Simulation summary

1. distorted trirutile CrTa2O6: r2SCAN+U single-crystal elastic constant C46 -22.3 GPa
2. Ti3MoAl2C2 (#156): r²SCAN DOS within ~0.2 eV of E_F 0.334 states/eV per atom
3. Ti2MoC2 (#12): r²SCAN bulk modulus B 196 GPa
4. Ga2Se5 (I4/m): r2SCAN+rVV10 band gap pressure coefficient -12.2 meV/GPa, calculated dE_g/d ln V 0.35 eV, calculated volume deformation potential of the minimum direct band gap -0.18 eV, K 28.7 GPa
5. Cs2NaCuCl6 (#225): r2SCAN+rVV10 max. NQR freq. (Cl) 18.1 MHz
6. HZO (HfZrO4) (#7), Ta-vacancy pair (Ta_{Hf}–Vac_{Hf}), atomically ordered alloy: PBE0 (remark: the host may rearrange around Ta_Hf–v_Hf(+1); the host may rearrange around Ta_Hf–v_Hf(0)) trap level E_t − E_v (1+/0) 1.85 eV
7. K2TcI2Cl4 (#12): r2SCAN+rVV10 shifted to the HSE06 gap calculated optical absorption onset relative to E_g 0.14 eV, energy at which direct absorption first reaches 10 per micrometre 2.71 eV, absorption coefficient at 589 nm from direct transitions 0.00 per μm, theoretical maximum power conversion efficiency of a 0.5 μm thick solar cell from direct absorption 9.1 %
8. bismuth titanate (Bi4Ti3O12) (#9): r²SCAN hole effective mass along b 2.5 mₑ, hole mass parallel to the c-axis 5.0 mₑ
9. Ca2Rh4InSb3 (#115), neutral vacant Sb site (4-fold site), simulation box of 30 atoms: BEEF-vdW DOS within ~0.4 eV of E_F 0.606 states/eV per atom
10. Hf2MoCo (#225): r2SCAN with spin–orbit coupling anisotropy constant K 2.30 MJ/m³
11. K5CrO4F2 (Amm2): r2SCAN+U shifted to the HSE06 gap a-axis refractive index at 589 nm 1.62, refractive index n_b at 589 nm 1.61, refractive index along the c axis at 589 nm 1.60
12. Mg2(BO3)F (#62), N substitutional on O, direct coordinates 0.24 0.25 0.0, Wyckoff symbol 4c: r2SCAN with HSE06 band edges zero-phonon energy for electron capture at a centre of charge 0 3.56 eV, d_FC (electron capture, initial charge state 0) 1.59 eV, mean phonon energy ħω for electron capture at q = 0 87 meV, lower bound on the electron–phonon coupling strength (Huang–Rhys S) for electron capture at defect charge 0 18.3, luminescence peak if a centre of charge 0 captures an electron radiatively 1.97 eV
13. CuZn2SeO6 (#15): r²SCAN valence-band separation E_v1 − E_v2 within the VBM spin channel 0.01 eV
14. Al2VF9 (P-3m1): r2SCAN+U width of the fully spin-polarized energy window below the VBM 2.97 eV, opposite-spin conduction band edge above the CBM 1.27 eV
15. Ti2Ni3Al (#65): r²SCAN optical absorption per unit volume of a small spherical particle in water between 400 and 700 nm 9.7 μm²/μm³, optical absorption per unit volume of a small spherical particle in water between 700 and 1350 nm 7.5 μm²/μm³
16. glassy Si0.53Mg0.39B0.08O1.01N0.373: r2SCAN+rVV10 (remark: a learned potential made the glass) high-frequency relative permittivity (ε_∞) 2.90, total static dielectric constant 7.59